Calculated properties

Compound	Symmetry	Method	Remark	Result
orthorhombic CsZnAs	Cmcm	r2SCAN+rVV10	-	magnetic moment 0.00 μB/formula unit
tetragonal PaSb₂	P4/nmm	r²SCAN	-	magnetic moment 0.00 μB per formula unit
cubic Lu₃SnN	Pm3̄m	r²SCAN	-	net magnetic moment 0.00 μB per formula unit
orthorhombic La₃AlC₃	Pnma	r²SCAN	-	net moment per formula unit 0.00 μB
Y2AuB2	Cmmm	r²SCAN	-	total magnetic moment 0.27 μB per formula unit
B2 HfCo	Pm-3m	rev-vdW-DF2	-	magnetic moment 0.39 μB per formula unit
V7Mn8Si	Pm-3m	r²SCAN	-	net magnetic moment 5.21 μB/formula unit
tetragonal FeWO₄Cl	P4/nmm	vdW-DF-cx	not the ground state	magnetic moment per formula unit 5.00 μB
monoclinic KScP₂O₇	P2₁/c	r²SCAN	-	magnetic moment 0.00 μB/formula unit
triclinic MnPtO₄	P1̄	r2SCAN+rVV10	-	net moment m per formula unit 0.00 Bohr magnetons
MnAu9Ni2	P4/mmm	r²SCAN	another spin order may be lower	total spin moment per formula unit 4.43 μB
tetragonal YHoN₂	P4/mmm	PBE	another spin order may be lower	net moment per formula unit 4.02 μB
trigonal GdZnGaGe₂	P3m1	r²SCAN	the magnetic order is undecided	magnetic moment 7.02 μB per formula unit
monoclinic Ba₇PbBe₄Ti₇O₂₆	Cm	r²SCAN	-	magnetic moment per formula unit 0.00 μB
orthorhombic MgNi₂O₄	Imma	r2SCAN+U	-	total spin moment 0.00 μB per formula unit
tetragonal CrCo₂PtN	P4/mmm	BEEF-vdW	another spin order may be lower	magnetic moment per formula unit 5.20 μB
trigonal Zr₂TiN₃	P3̄m1	r²SCAN	-	net magnetic moment 0.00 μB per formula unit
Na4WO5	I4	r²SCAN	-	magnetic moment 0.00 μB per formula unit
tetragonal Sc₂Ta₅VRu₈	I4/mmm	PBEsol	another spin order may be lower	magnetic moment 1.78 μB per formula unit
tetragonal Rb₂MnSnSe₂S₂	P4̄2₁m	r2SCAN+rVV10	-	net magnetic moment 0.00 μB per formula unit
tetragonal Co₇PtPd₆	P4/mmm	PBEsol	another spin order may be lower	total spin moment 16.03 μB per formula unit
orthorhombic CdZn₃O₄	Pmn2₁	r²SCAN	-	net magnetic moment 0.00 μB/formula unit
tetragonal Pt₂Ni₂Cu₃Ru	I4mm	PBEsol	another spin order may be lower	magnetic moment 0.87 μB per formula unit
tetragonal NaTiH₅	P4/n	PBE	-	magnetic moment 0.00 μB/formula unit